First-principles data

crystal, space group, case, experiment, functional, remark, result
trigonal SnS2(0001) grown on rhombohedral In6WO12(0001), -, -, -, r²SCAN+rVV10, -, W_sep 0.37 J m-2; minimum interfacial distance 3.01 Å; dipole potential step across the interface -0.44 eV
cubic Ni3 Te4 V1, P-43m, -, -, r2SCAN, -, magnetic transition temperature (MFA) 314 K; Weiss temperature θW 314 K; energy width of the spin-wave spectrum 113 meV
trigonal Pt1 Ta1 Te3, P3, -, -, r²SCAN+rVV10, -, D_calc 9.70 g/cm³; energy relative to the most stable decomposition products 91 meV atom⁻¹; cohesion energy 4.77 eV/atom; DOS(EF) 0.50 per eV per atom
C4H12N18O4Zn, P21/c, -, -, r²SCAN+rVV10, -, me* (DOS) 9.1 m0; effective density of states in the conduction band at 300 K 6.8e+20 per cm³; energy separation to the next conduction band 0.00 eV; hole effective mass 8.0 m0; density of states effective mass of holes 9.7 m0; NV (300 K) 7.6e+20 per cm³
rhombohedral Mg2 S8 V1 Y3, R-3m, -, -, r2SCAN, -, G 26.7 GPa; Young's modulus E 71.0 GPa; Poisson's ratio 0.33; D_calc 3.17 g/cm³; B 68.6 GPa; Ranganathan–Ostoja-Starzewski anisotropy index 0.46
HgPdAu6, I4/mmm, -, -, PET-MAD-S 1.6 (machine-learned potential), -, second-order elastic constant C44 26.17 GPa; Poisson's ratio from the Hill-averaged bulk and shear moduli 0.420
HfTi6In, P-6m2, -, -, PBEsol, -, formation energy -0.03 eV/atom
orthorhombic Ni1 Pt1, Pmma, "double counting: fixed, bands: r2scan, kelvin: 600", "Pt0.5Ni0.5 (alloy, disordered fcc, Fm-3m): band gap 0 eV (a metal, no gap)", "r²SCAN+DMFT at 600 K with a fixed double counting, paramagnetic", -, gap in the paramagnetic DMFT spectral function 0.0 eV; maximum persistent local magnetic moment along one axis in the paramagnetic state (DMFT) 0.30 Bohr magnetons; maximum instantaneous local moment along a single axis (DMFT) 1.05 Bohr magnetons
melt-quenched amorphous Al0.39Sr0.26Hf0.23Sc0.12Ox, -, -, -, r²SCAN with HSE06's shift, a learned potential made the glass, computed Tauc gap 5.576 eV; optical constant n at 633 nm 1.831
monoclinic Cu1 Rb1 Sc1 Se3, P2_1/m, -, -, r²SCAN+rVV10, -, mean imaginary part of the interband dielectric function from 800 to 2500 nm 4.3
monoclinic Ag3 Cs1 S2, C2/m, electron carriers, -, r²SCAN + spin-orbit coupling, "The undoped crystal's own electrons and holes change the coefficient by 10 μV/K or more up to 10¹⁸ per cm³ at 900 K, and the second set's often at heavier doping and lower temperature too. Those values hang on the gap, and on giving electrons and holes the same relaxation time. r2SCAN usually makes a gap too narrow. HSE06 gives these bands a gap of 1.31 eV", largest ratio of power factor to scattering time at 300 K 2.0 ×10¹⁰ W/(m K² s); largest ratio of power factor to scattering time at 600 K 5.4 ×10¹⁰ W/(m K² s); largest ratio of power factor to scattering time at 900 K 9.4 ×10¹⁰ W/(m K² s)
trigonal Te(10-10)/orthorhombic InVO4(010) heterointerface, -, -, -, r²SCAN+rVV10 with HSE06 band edges, -, valence band discontinuity ΔEv (positive if higher in Te) 3.85 eV; conduction band discontinuity ΔEc (positive if higher in Te) -0.387 eV
BaSbO2Cl, Cmcm, N on O's site, -, DD-RSH-CAM, further charges may be stable, acceptor ionization energy (0/-) 2.08 eV; (0/-) thermodynamic transition level below the conduction band edge 3.00 eV
trigonal C1 In1 Mn1 Mo1, P-3m1, -, -, r2SCAN, -, unscreened Drude plasma energy 3.63 eV; lowest of the three principal unscreened plasma energies 1.71 eV; lowest plasmon energy 15.42 eV; solar-weighted absorptance of an optically thick sample 47 %; visible light transmission (VLT) through a 10 nm film 21 %; width of the energy range where the principal components of Re ε differ in sign 0.00 eV
hexagonal Mg1 P1 Pd1, P-62m, -, -, r2SCAN, -, interband ε2 at 0.5 eV 60; interband ε2 at 0.75 eV 39; interband ε2 at 1 eV 15; interband ε2 at 1.25 eV 8.2; interband ε2 at 1.5 eV 7.6; interband ε2 at 2 eV 4.6
hexagonal As2 Ni1 Zr6, P-62m, -, -, r2SCAN, -, interband ε2 at 3 eV 14; interband ε2 at 5 eV 11